DFT results

* SrPd5(0001)/Sc3InN(111) interface: r²SCAN+rVV10 W_sep 4.44 J m-2, shortest interfacial contact distance 2.65 Å, ΔΦ (SrPd5 relative to Sc3InN) 1.05 eV
* P-3m1 Cs2PtC2(11-20) on R-3c Al2O3(01-12): r²SCAN+rVV10 W_sep 0.772 J m-2, shortest interfacial contact distance 2.59 Å, dipole potential step across the interface -2.05 eV
* P-3m1 SrMg2N2(0001) on I-42d CuGaS2(110), fit 2: r²SCAN+rVV10 W_sep 1.29 J m-2, shortest interfacial contact distance 1.84 Å, dipole potential step across the interface -2.47 eV
* PtSb(10-10)/AlF3(11-20) interface: r²SCAN+rVV10 (remark: this method failed a lab check: work of separation) W_sep 0.27 J m-2
* YMg(100)/TiTe2(0001) interface, coincidence cell 2: r²SCAN+rVV10 W_sep 1.86 J m-2, shortest interfacial contact distance 2.91 Å, ΔΦ (YMg relative to TiTe2) -1.97 eV
* SmSF(001)/SrMoO4(001) interface: r²SCAN+rVV10 W_sep 1.09 J m-2, shortest interfacial contact distance 2.43 Å, dipole potential step across the interface 1.02 eV
* Al(111)/hexagonal Co(0001) interface: r²SCAN+rVV10 W_sep 3.59 J m-2, shortest interfacial contact distance 2.28 Å, ΔΦ (Al relative to Co) -0.951 eV
* TaB2(10-12)/ZnF2(100) interface: r²SCAN+rVV10 (remark: this method failed a lab check: work of separation) W_sep 1.59 J m-2
* Cs(110)/BP(110) interface: r²SCAN+rVV10 (remark: this method failed a lab check: work of separation) W_sep 0.911 J m-2
* AlP(110)/Ag2GeS3(100) interface: r²SCAN+rVV10 W_sep 0.69 J m-2, shortest interfacial contact distance 2.30 Å, dipole potential step across the interface 0.31 eV
* InOF(100)/CuAlSe2(110) interface: r²SCAN+rVV10 W_sep 1.23 J m-2, shortest interfacial contact distance 1.71 Å, dipole potential step across the interface 0.624 eV
* Nb2O5(111)/YNbO4(010) interface: r²SCAN+rVV10 W_sep 0.949 J m-2, shortest interfacial contact distance 2.08 Å, dipole potential step across the interface 0.605 eV
* YPtSb(110)/La2TiO5(001) interface, coincidence cell 2: r²SCAN+rVV10 W_sep 1.27 J m-2, shortest interfacial contact distance 2.18 Å, dipole potential step across the interface 0.977 eV
* PdSe(001)/ZnTe(100) interface: r²SCAN+rVV10 W_sep 0.729 J m-2, shortest interfacial contact distance 2.47 Å, dipole potential step across the interface 0.630 eV
* Hf5Ge3(10-10)/ScAl3(110) interface: r²SCAN+rVV10 W_sep 3.11 J m-2, shortest interfacial contact distance 2.55 Å, ΔΦ (Hf5Ge3 relative to ScAl3) -0.25 eV
* perovskite CaSnO3(010)/SrWO4(001) interface: r²SCAN+rVV10 W_sep 1.53 J m-2, shortest interfacial contact distance 2.21 Å, dipole potential step across the interface 0.46 eV